Calculated properties

Within r²SCAN+D3(BJ), Bi₃AlS₆ (space group No. 160) (constrained to the Bi₃AlSe₆ lattice) is found to have a softest optical mode frequency at q = 0 (negative if unstable) of -62.55 cm-1.

Within SevenNet-l3i5 (machine-learned potential), BaLaZn2Ga2 (space group P-3m1) is found to have a softest optical mode frequency at q = 0 (negative if unstable) of 46.55 cm-1.

Pb₃InO (space group No. 221) was studied in LDA+U, where its softest optical mode frequency at q = 0 (negative if unstable) equals 39.59 cm-1.

Within r2SCAN, Cs₂NaInI₄ (space group No. 10) (+3% equibiaxial strain in (001)) is found to have a softest optical mode frequency at q = 0 (negative if unstable) of 11.71 cm-1, an average ε_∞ of 3.343 and a long-wavelength refractive index n_∞ averaged over polarisation directions of 1.829.

Within PBEsol, ordered In₀.₇₅Ga₀.₂₅As (space group No. 115) (+1.5% equibiaxial strain in (110)) is found to have a softest optical mode frequency at q = 0 (negative if unstable) of 45.51 cm-1.

Within SevenNet-l3i5 (machine-learned potential), Nb₃WO₈ (space group No. 221) (+2.4% uniaxial deformation along [111]) is found to have a softest optical mode frequency at q = 0 (negative if unstable) of -198.2 cm-1.

Within PBEsol, Cd3Hg2S2Te3 (space group R3m) is found to have a softest optical mode frequency at q = 0 (negative if unstable) of 16.35 cm-1.

Within SevenNet-0 (machine-learned potential), L12 ZrAl₃ (under an applied pressure of 12 GPa) is found to have a softest optical mode frequency at q = 0 (negative if unstable) of 207.9 cm-1.

Within HSE06, MnGa₂Se₄ (space group No. 82) (-1.2% equibiaxial strain in (001)) is found to have a softest optical mode frequency at q = 0 (negative if unstable) of 74.29 cm-1.

Within rev-vdW-DF2, tetragonal BiOI (space group No. 129) is found to have a softest optical mode frequency at q = 0 (negative if unstable) of 50.01 cm-1.

TaNO (space group No. 12) (-1.5% uniaxial deformation along [001]) was studied in PBEsol, where its softest optical mode frequency at q = 0 (negative if unstable) equals 61.12 cm-1, its average ε_∞ equals 7.522 and its long-wavelength refractive index n_∞ averaged over polarisation directions equals 2.743.

HfSnS₄ (space group No. 164) was studied in rVV10, where its softest optical mode frequency at q = 0 (negative if unstable) equals 24.63 cm-1, its lattice thermal conductivity (κ_xx + κ_yy + κ_zz)/3 at 300 K equals 7.904 W m-1 K-1, its 300 K lattice thermal conductivity (LTC) transverse to the c axis equals 11.03 W m-1 K-1 and its orientation-averaged phonon thermal conductivity at 300 K for isotopically pure material equals 8.012 W m-1 K-1.

Within PET-OMAD-S (machine-learned potential), KAlS3 (space group Cmc21) is found to have a softest optical mode frequency at q = 0 (negative if unstable) of -88.98 cm-1.

SrCaAuSb (space group No. 216) (+0.75% uniaxial deformation along [100]) was studied in r2SCAN, where its softest optical mode frequency at q = 0 (negative if unstable) equals 41.97 cm-1.

Within PBEsol, Y₆C₃Se₂S (space group No. 12) (under an applied pressure of 3 GPa) is found to have a softest optical mode frequency at q = 0 (negative if unstable) of 128.8 cm-1.

Zn₃PCl₂I (space group No. 6) was studied in MACE-MPA-0+D3(BJ) (machine-learned potential), where its softest optical mode frequency at q = 0 (negative if unstable) equals 46.18 cm-1.